Compound, Symmetry, Method, Hole effective mass mh* harmonically averaged over directions [m_e]
Ca4Sr2TeSe5, C2/m, mBEEF, 0.543